Simulation summary

[DFT (r2SCAN)] CuMg2GaS4 (Pmn21, #31): unit cell volume = 330.2 Å³, number of atoms in the cell = 16
[MS0] LiNi (R-3m, #166): unit cell volume (hexagonal axes) = 220.0 Å³, number of formula units Z = 9
[rVV10] KOsOBr4 (C2/m, #12): unit cell volume = 356.1 Å³, number of atoms in the cell = 14
[r²SCAN+D3(BJ)] MgCdBe2Te4 (P3m1, #156): unit cell volume = 221.5 Å³, number of formula units Z = 1
[DFT (r2SCAN)] Sb2AlP2As (P-3m1): unit cell volume (Z = 1) = 125.0 Å³
[DFT-PBEsol] KNaNiF4 (I4mm, #107): unit cell volume = 193.7 Å³, number of formula units Z = 2
[r²SCAN+U] CaMg14FeO16 (Pmmm, #47): unit cell volume (32 atoms) = 310.4 Å³, volume per atom = 9.700 Å³
[DFT (LDA)] Ca4N4SeS (C2, #5): unit cell volume (20 atoms) = 337.0 Å³, volume per atom = 16.85 Å³
[SevenNet-0 (machine-learned potential)] Be4CdSe5 (P3m1, #156): unit cell volume = 392.5 Å³, number of formula units Z = 2
[DFT (LDA)] K2Pt3Se4 (Fmmm, #69) (remark: doubtful: it relaxed to a cell whose proportions differ from the given one's by over 8%): unit cell volume (36 atoms) = 857.3 Å³
[HSE06+D3] Li2PdO2 (Immm): unit cell volume (Z = 2) = 97.70 Å³
[EAM (force field)] CoNi3Al4 (Im-3m, #229): unit cell volume (Z = 2) = 184.5 Å³, volume per atom = 11.53 Å³